We ran r2SCAN on Zr2Fe2Ni5 (C2/m) and found that its average Bader volume per Zr atom is 13.2 Å³, its average Bader volume per Fe atom is 12.1 Å³ and its average Bader volume per Ni atom is 13.5 Å³. When Sr2Au7Ga (P-4m2) is calculated with r2SCAN, the average Bader volume per Sr atom is 18.7 Å³, the average Bader volume per Au atom is 24.3 Å³ and the average Bader volume per Ga atom is 16.9 Å³. We ran r2SCAN+rVV10 on Fr3O4Tc (No. 31) and found that its average Bader volume per Fr atom is 42.4 Å³, its average Bader volume per Tc atom is 13.7 Å³ and its average Bader volume per O atom is 19.3 Å³. When As2Pa (No. 129) is calculated with r2SCAN, the average Bader volume per Pa atom is 19.9 Å³ and the average Bader volume per As atom is 22.8 Å³. When InNb2Zn (No. 139) is calculated with r2SCAN, the average Bader volume per Nb atom is 17.1 Å³, the average Bader volume per Zn atom is 16.1 Å³ and the average Bader volume per In atom is 20.3 Å³. We ran r2SCAN on delta-Ni3Sb and found that its average Bader volume per Ni atom is 11.2 Å³ and its average Bader volume per Sb atom is 16.4 Å³. When SnSb2Te4 (Cmcm) is calculated with r2SCAN+rVV10, the average Bader volume per Sn atom is 28.1 Å³, the average Bader volume per Sb atom is 25.1 Å³ and the average Bader volume per Te atom is 38.0 Å³. When GeO6SbSc (No. 102) is calculated with r2SCAN, the average Bader volume per Sc atom is 8.1 Å³, the average Bader volume per Ge atom is 6.2 Å³, the average Bader volume per Sb atom is 9.0 Å³ and the average Bader volume per O atom is 12.5 Å³. We ran r2SCAN on Ba2In5Mg3 (No. 115) and found that its average Bader volume per Ba atom is 30.9 Å³, its average Bader volume per Mg atom is 18.5 Å³ and its average Bader volume per In atom is 36.8 Å³. We ran r2SCAN+U on Mn2Sb2O7 (Fd-3m) and found that its average Bader volume per Mn atom is 11.1 Å³, its average Bader volume per Sb atom is 8.5 Å³ and its average Bader volume per O atom is 13.1 Å³. When Cu2GaLa2 (No. 65) is calculated with r2SCAN, the average Bader volume per La atom is 23.3 Å³, the average Bader volume per Cu atom is 19.6 Å³ and the average Bader volume per Ga atom is 27.4 Å³. We ran r2SCAN on Cs2FHO (No. 11) and found that its average Bader volume per Cs atom is 36.5 Å³, its average Bader volume per O atom is 20.1 Å³, its average Bader volume per H atom is 3.9 Å³ and its average Bader volume per F atom is 19.6 Å³. We ran r2SCAN on AgCrGeS3 (No. 63) and found that its average Bader volume per Ag atom is 21.5 Å³, its average Bader volume per Cr atom is 9.7 Å³, its average Bader volume per Ge atom is 16.3 Å³ and its average Bader volume per S atom is 23.2 Å³. We ran r2SCAN on Cu7Pt5 (No. 21) and found that its average Bader volume per Pt atom is 16.6 Å³ and its average Bader volume per Cu atom is 11.0 Å³. We ran r2SCAN on SrMg4Rh2 (P42/mnm) and found that its average Bader volume per Sr atom is 19.8 Å³, its average Bader volume per Mg atom is 8.3 Å³ and its average Bader volume per Rh atom is 46.7 Å³. When Hf3N2Zn (No. 194) is calculated with r2SCAN, the average Bader volume per Zn atom is 21.6 Å³, the average Bader volume per Hf atom is 13.1 Å³ and the average Bader volume per N atom is 12.0 Å³.